Calculated properties

| compound | symmetry | functional | electron weighted mobility μw (mobility × DOS mass^(3/2)) [cm²/Vs] | mobility of electrons along the unique axis c of a uniaxial crystal [cm²/Vs] |
|---|---|---|---|---|
| chalcopyrite MgSnAs2 | I-42d | PBEsol, with HSE06's band energies | 110 | 3900 |